Simulation summary

| Compound | Symmetry | Method | Remark | Energy of mixing from Cs2PbO3 and K2PbO3 in the Cmcm structure [meV/atom] |
|---|---|---|---|---|
| Cs3KPb2O6 | Pm | PBEsol | doubtful: the cell and its end members may not have kept one structure | 3.940 |